First-principles data

When Zn on Al's site next to a vacancy of O in alpha-Al2O3 [R-3c] is calculated with HSE (remark: at or just beyond a band edge in HSE06), the (−2/−1) charge transition level above the VBM is 8.19 eV and the (−2/−1) charge transition level below the CBM is -0.08 eV.
When a strontium-on-silver substitution (Sr_Ag) in tetragonal AgMg2AlSe4 [I-42m] is calculated with r2SCAN+rVV10 with HSE06 band edges, the (0/+1) charge transition level above the VBM is 2.86 eV and the (0/+1) charge transition level below the CBM is 0.05 eV.